{"formula": "tetragonal NbP(001)/rhombohedral GaBO₃(10-14) interface", "xc": "r2SCAN+rVV10 with HSE06 band edges", "remark": "this method failed a lab check: a barrier's change between two metals on one substrate", "electron barrier [eV]": 2.25, "hole barrier [eV]": 4.06}
{"formula": "SiGe(100) with a VSb₂ overlayer", "xc": "r2SCAN with HSE06 band edges", "remark": "this method failed its lab check", "electron barrier [eV]": 0.78, "hole barrier [eV]": 0.26}
{"formula": "cubic Co₂MnGe(100)/cubic MnSe(100) interface", "xc": "r2SCAN+rVV10 with HSE06 band edges", "remark": "this method failed a lab check: a barrier's change between two metals on one substrate", "electron barrier [eV]": 0.605, "hole barrier [eV]": 1.59}
{"formula": "cubic NdSb(100)/cubic Lu₂Ti₂O₇(100) interface", "xc": "r2SCAN+rVV10 with HSE06 band edges", "remark": "this method failed a lab check: a barrier's change between two metals on one substrate; 4f levels left out", "electron barrier [eV]": 0.80, "hole barrier [eV]": 3.47}
{"formula": "Fddd TiSi2(010) on I4/mmm Nd2O2Te(102)", "xc": "r2SCAN+rVV10 with HSE06 band edges", "remark": "this method failed a lab check: a barrier's change between two metals on one substrate; 4f levels left out", "electron barrier [eV]": 0.754, "hole barrier [eV]": 1.42}
{"formula": "cubic TiN(100)/cubic Na₃OCl(100) interface", "xc": "r2SCAN+rVV10 with HSE06 band edges", "remark": "this method failed a lab check: a barrier's change between two metals on one substrate", "electron barrier [eV]": -0.151, "hole barrier [eV]": 3.81}
{"formula": "Hf2Au on ZnTe(110)", "xc": "r2SCAN with HSE06 band edges", "remark": "this method failed its lab check", "electron barrier [eV]": 0.84, "hole barrier [eV]": 1.12}
{"formula": "Pd(001) on an anatase-structured TiO₂(101) substrate", "xc": "r2SCAN+rVV10 with HSE06 band edges", "electron barrier [eV]": 0.48, "observed": "Pd on TiO2: Schottky barrier for electrons = 0.67 eV (initial value in air, before hydrogen exposure)"}
{"formula": "Im-3m Fe(110) on P42/mnm MgF2(100)", "xc": "r2SCAN+rVV10 with HSE06 band edges", "remark": "this method failed a lab check: a barrier's change between two metals on one substrate", "electron barrier [eV]": 2.87, "hole barrier [eV]": 6.76}
{"formula": "cubic TaN(100)/orthorhombic AlGaN₂(010) [wurtzite (10-10)] interface", "xc": "r2SCAN+rVV10 with HSE06 band edges", "remark": "this method failed a lab check: a barrier's change between two metals on one substrate", "electron barrier [eV]": 1.79, "hole barrier [eV]": 2.60}
{"formula": "Si(100) with a ScSi overlayer", "xc": "r2SCAN with HSE06 band edges", "remark": "this method failed a lab check: a barrier's change on adding atoms", "electron barrier [eV]": 0.264, "hole barrier [eV]": 0.855}
{"formula": "Sb(0001) on an anatase-structured TiO₂(101) substrate", "xc": "r2SCAN+rVV10 with HSE06 band edges", "electron barrier [eV]": 0.375}
{"formula": "orthorhombic Ag₃Sn(001)/orthorhombic AgCu₂PS₄(110) interface", "xc": "r2SCAN+rVV10 with HSE06 band edges", "remark": "this method failed a lab check: a barrier's change between two metals on one substrate", "electron barrier [eV]": 1.41, "hole barrier [eV]": 1.09}
{"formula": "cubic Ag(111)/TiO₂(100) [P4₂/mnm] interface", "xc": "r2SCAN+rVV10 with HSE06 band edges", "remark": "this method failed a lab check: a barrier's change between two metals on one substrate", "electron barrier [eV]": 0.47, "hole barrier [eV]": 2.91, "observed": "Ag on TiO2: Schottky barrier for electrons = 0.9 eV (film, approximate, after annealing in air at 250 C, I-V)"}
{"formula": "RhSn2 on InP(110)", "xc": "r2SCAN with HSE06 band edges", "remark": "this method failed its lab check", "electron barrier [eV]": 0.27, "hole barrier [eV]": 1.07}
{"formula": "I4/mmm Y2BiO2(101) on Pmn21 Ag3PSe4(010)", "xc": "r2SCAN+rVV10 with HSE06 band edges", "remark": "this method failed a lab check: a barrier's change between two metals on one substrate", "electron barrier [eV]": 0.62, "hole barrier [eV]": 0.70}
{"formula": "β-Ga₂O₃(001) with a V₂C overlayer", "xc": "r2SCAN with HSE06 band edges", "remark": "this method failed its lab check", "electron barrier [eV]": 0.02, "hole barrier [eV]": 4.17}
{"formula": "monolayer PdSe₂/Cd(0001) interface", "xc": "r2SCAN+rVV10 with HSE06 band edges", "remark": "this method failed a lab check: a barrier's change between two contacts, against spectra", "electron barrier [eV]": 0.593, "hole barrier [eV]": 1.652}
{"formula": "I4/mmm ZrH2(112) on I4/mmm BaO2(001)", "xc": "r2SCAN+rVV10 with HSE06 band edges", "remark": "this method failed a lab check: a barrier's change between two metals on one substrate", "electron barrier [eV]": 2.95, "hole barrier [eV]": 0.91}
{"formula": "cubic Pt(100)/tetragonal InPS₄(100) interface", "xc": "r2SCAN+rVV10 with HSE06 band edges", "remark": "this method failed a lab check: a barrier's change between two metals on one substrate", "electron barrier [eV]": 2.00, "hole barrier [eV]": 1.47}
{"formula": "Si(100) with a TiSi₂ overlayer, with Cl segregated at the interface", "xc": "r2SCAN with HSE06 band edges", "remark": "this method failed its lab check", "electron barrier [eV]": 0.46, "hole barrier [eV]": 0.66}
{"formula": "cubic YB₁₂(110)/tetragonal CdZnTe₂(100) [zincblende (110)] interface", "xc": "r2SCAN+rVV10 with HSE06 band edges", "remark": "this method failed a lab check: a barrier's change between two metals on one substrate", "electron barrier [eV]": 0.73, "hole barrier [eV]": 0.80}
{"formula": "monolayer WSSe (S side down)/RhTe₂ interface", "xc": "r2SCAN+rVV10 with HSE06 band edges", "remark": "this method failed a lab check: a barrier's change between two contacts, against spectra", "electron barrier [eV]": 0.873, "hole barrier [eV]": 1.057}
{"formula": "GaSb(100) with a ScSi overlayer", "xc": "r2SCAN with HSE06 band edges", "remark": "this method failed a lab check: a barrier's change between two contacts on one III–V crystal; this method failed a lab check: a barrier's change between two nitrides or other such compounds on Si or Ge", "electron barrier [eV]": 0.17, "hole barrier [eV]": 0.36}
{"formula": "hexagonal Nb₂GaC(0001)/6H SiC(0001)B interface", "xc": "r2SCAN+rVV10 with HSE06 band edges", "remark": "this method failed a lab check: a barrier's change between two metals on one substrate", "electron barrier [eV]": 0.63, "hole barrier [eV]": 2.28}
{"formula": "GaSb(110) with an Er₃Si₅ overlayer", "xc": "r2SCAN with HSE06 band edges", "remark": "this method failed a lab check: a barrier's change between two contacts on one III–V crystal; this method failed a lab check: a barrier's change between two nitrides or other such compounds on Si or Ge; 4f levels left out", "electron barrier [eV]": 0.07, "hole barrier [eV]": 0.46}
{"formula": "BeTe(110) with a NbNi₃ overlayer", "xc": "r2SCAN with HSE06 band edges", "remark": "this method failed its lab check", "electron barrier [eV]": 1.67, "hole barrier [eV]": 0.74}
{"formula": "a-Si₀.₇Al₀.₃O₁.₅₉N₀.₁₈–GaN interface", "xc": "r2SCAN with hybrid band edges", "remark": "a learned potential made the glass; this method failed a lab check: barrier for electrons", "electron barrier [eV]": 3.928}
{"formula": "GaN(10-10) with a La₃In overlayer", "xc": "r2SCAN with HSE06 band edges", "remark": "this method failed its lab check", "electron barrier [eV]": 0.58, "hole barrier [eV]": 2.58}
{"formula": "β-Ga₂O₃(001) with an ErS overlayer", "xc": "r2SCAN with HSE06 band edges", "remark": "this method failed its lab check; 4f levels left out", "electron barrier [eV]": -0.07, "hole barrier [eV]": 4.25}
{"formula": "cubic HfN(100)/orthorhombic CaZrO₃(001) interface", "xc": "r2SCAN+rVV10 with HSE06 band edges", "remark": "this method failed a lab check: a barrier's change between two metals on one substrate", "electron barrier [eV]": 1.29, "hole barrier [eV]": 4.34}
{"formula": "3C-SiC(100) with an YAg overlayer", "xc": "r2SCAN with HSE06 band edges", "remark": "this method failed its lab check", "electron barrier [eV]": 0.44, "hole barrier [eV]": 1.78}